Task: estimate the r²SCAN result for LiGa₄GeO₈ in R3m, no. 160.
Answer: net magnetic moment per formula unit 0.00 μB

Task: estimate the r²SCAN result for CdZr₃N₄ in I4/mmm, no. 139.
Answer: net magnetic moment per formula unit 0.00 μB

Q: What does r²SCAN give for Th₃CoPd₂ in P2₁/m, no. 11?
A: The net magnetic moment per formula unit is 0.00 μB.

Q: What does r2SCAN+U+rVV10 give for Mn₂FeCl₆ in C2/m, no. 12?
A: The net magnetic moment per formula unit is 0.00 μB.

Task: estimate the r2SCAN+rVV10 result for NaAgBr₂ in R-3m, no. 166.
Answer: net magnetic moment per formula unit 0.00 μB

Task: estimate the r²SCAN result for U2Co3Al9 in Cmcm.
Answer: net magnetic moment per formula unit 0.00 μB

Q: What does r²SCAN give for Lu₂ScAlO₆ in P2₁/c, no. 14?
A: The net magnetic moment per formula unit is 0.00 μB.

Q: What does r²SCAN give for Mn₃Ni in P-4m2, no. 115 (remark: the magnetic order is undecided)?
A: The net magnetic moment per formula unit is 0.00 μB.

Task: estimate the r²SCAN result for Ni₂PtGa in P4/mmm, no. 123.
Answer: net magnetic moment per formula unit 0.97 μB

Q: What does r²SCAN give for YAl2AsSe6 in P1?
A: The net magnetic moment per formula unit is 0.00 μB.

Q: What does r²SCAN give for LaCoSi in I4₁md, no. 109?
A: The net magnetic moment per formula unit is 0.00 μB.

Task: estimate the r2SCAN+rVV10 result for Lu₂RhCl₂ in P-3m1, no. 164.
Answer: net magnetic moment per formula unit 0.3 μB

Q: What does r²SCAN give for Hf₃AgC₂ in P6₃/mmc, no. 194 (remark: the magnetic order is undecided)?
A: The net magnetic moment per formula unit is 0.23 μB.

Task: estimate the LDA result for VPdGe in P-62m, no. 189 (remark: not the ground state).
Answer: net magnetic moment per formula unit 1.05 μB

Q: What does r²SCAN give for Rb₄Re₂O₉ in P1, no. 1?
A: The net magnetic moment per formula unit is 0.00 μB.

Q: What does r²SCAN give for Na7Li in P4/nmm?
A: The net magnetic moment per formula unit is 0.00 μB.